First-principles data

[HSE] Sn2NiF6 [P-3, trigonal] (remark: doubtful: it includes the strain energy of another functional's geometry): ΔHf = -2.2 eV atom⁻¹
[r²SCAN+U] K2InMoF6 [Pmmn, orthorhombic]: ΔHf = -2.7 eV atom⁻¹
[r²SCAN] Ag2Zn6Ga3 [P-1, triclinic]: Re εr at 633 nm wavelength = -29, imaginary part of the relative permittivity at 633 nm = 26
[r²SCAN] YAgCuCd [F-43m, cubic]: optical reflectivity at a wavelength of 589 nm = 68.83 %, index of refraction at 589 nm = 1.044, extinction coefficient κ (λ = 589 nm) = 3.036, index of refraction at 193 nm = 0.920, extinction coefficient κ (λ = 193 nm) = 2.061
[r²SCAN] Ti3In2Ga [Cmmm, orthorhombic]: bulk resistivity times mean free path along the axis where the product is largest = 50.9 ×10⁻¹⁶ Ω m²
[HSE] LaNbS3 [Pnma]: calculated electronic band gap = 0.4 eV
[HSE] CuAlO2 [Pna21, orthorhombic]: calculated electronic band gap = 2.1 eV
[r²SCAN] Ba2Ag3In4Ga [P-4m2]: calculated electronic band gap = 0.0 eV
[r²SCAN] YbRhIn4 [Pmma] (remark: metallic, and in good metals electrons carry most of the heat): B/G ratio = 1.94, longitudinal acoustic velocity = 3.71 km s⁻¹, transverse wave speed cT = 2.05 km s⁻¹, Debye velocity = 2.28 km s⁻¹, T_Debye = 240 K, minimum lattice thermal conductivity = 0.54 W/m-K
[HSE] MgScInBr6 [P312, trigonal]: calculated Eg^dir = 3.12 eV, calculated Eg (with SOC) = 3.02 eV
[r²SCAN + SOC] La3BiTe3 [R-3, rhombohedral], p-type carriers (remark: The undoped crystal's own electrons and holes change the coefficient by 10 μV/K or more up to 10¹⁹ per cm³ at 600 K and up to 10²⁰ at 900 K, and the second set's often at heavier doping and lower temperature too. Those values, of which some even have their sign reversed, hang on the gap, and on giving electrons and holes the same relaxation time. r2SCAN usually makes a gap too narrow. HSE06 gives these bands a gap of 0.49 eV): Seebeck coefficient (1e+18 cm⁻³ doping, 900 K) = -73 μV K⁻¹, Seebeck coefficient (1e+19 cm⁻³ doping, 900 K) = 8 μV K⁻¹, Seebeck coefficient (1e+20 cm⁻³ doping, 900 K) = 226 μV K⁻¹, Seebeck coefficient (1e+21 cm⁻³ doping, 900 K) = 86 μV K⁻¹
[r²SCAN] U2SiO8·2H2O [Fddd, orthorhombic]: u_rms(U) along a at 298 K = 0.094 Å, rms displacement of U along the b axis at 298 K = 0.084 Å, u_rms of U along c at 298 K = 0.079 Å, u_rms(H) along a at 298 K = 0.259 Å, rms displacement of H along the b axis at 298 K = 0.228 Å, u_rms of H along c at 298 K = 0.193 Å
[r²SCAN] TaV5Ir2 [P-4m2]: calculated electronic band gap = 0.0 eV
[r²SCAN+rVV10 with HSE06 band edges] YSbSe3 [P21/m, monoclinic], Y monovacancy (remark: further charges may be stable): E(3-/+) - E_VBM = 0.23 eV, E_CBM - E(3-/+) = 1.11 eV
[HSE] Mn3Fe2Sb(PO4)6 [P1, triclinic]: calculated Eg^dir = 1.67 eV, calculated Eg (with SOC) = 1.67 eV
[r²SCAN+rVV10] YCoIr4 [Cmmm], at 5 GPa: density of states within about 0.2 eV of the Fermi energy = 1.223 states/eV per atom
[r²SCAN+rVV10] C22H10F6 [P21/c, monoclinic]: average C Bader charge = 0.15 e, average H Bader charge = 0.07 e, average F Bader charge = -0.67 e
[HSE] amorphous Si80Sc20 oxynitride with 22% N (remark: a learned potential made the glass): calculated Eg (with band tails) = 4.467 eV
[Stillinger-Weber (force field)] ordered Cd0.25Zn0.75S0.5Se0.5 [P3m1, trigonal]: lowest zone-centre optic mode frequency (negative when imaginary) = 55.30 cm⁻¹
[r²SCAN] YSc5Mg6 [Immm]: electronic density of states at the Fermi level N(EF) = 1.16 per eV per atom
[HSE06 + SOC] junction between Zn0.625Mg0.375S0.875Te0.125 and ZnSeTe (6.25% Te) (substrate: ZnSe0.9375Te0.0625(001)): ΔEc (ZnSe0.9375Te0.0625 relative to Zn0.625Mg0.375S0.875Te0.125) = -0.227 eV, ΔEv (Zn0.625Mg0.375S0.875Te0.125 relative to ZnSe0.9375Te0.0625) = -0.236 eV, calculated bandgap of Zn0.625Mg0.375S0.875Te0.125 = 2.64 eV, calculated bandgap of ZnSe0.9375Te0.0625 = 2.18 eV
[r²SCAN] ScNi8P2 [C2/m, monoclinic]: width of the hyperbolic region = 0.00 eV, ⟨ε2^inter⟩ (800–2500 nm) = 50
[rVV10] ordered Mg0.5Hg0.5S0.25Se0.75 [P3m1, trigonal]: calculated electronic band gap = 0.0 eV
[r²SCAN] Sc2Sb [I4/mmm, tetragonal], Mössbauer hyperfine parameters of 121Sb: δ(Sb) relative to InSb = 2.04 mm/s, quadrupole coupling eQV_zz at the Sb site = 0.35 mm/s, EFG Vzz (Sb) = -0.79 ×10²¹ V/m², (Vxx − Vyy)/Vzz at the Sb site = 0.00